RbInW<sub>2</sub>O<sub>8</sub> (P-3m1) / DFT-r2SCAN / cell volume V 226.7 Å³ / number of atoms in the cell 12
Fe<sub>3</sub>B<sub>2</sub> (Immm) / DFT-PBEsol / cell volume V (10 atoms) 85.38 Å³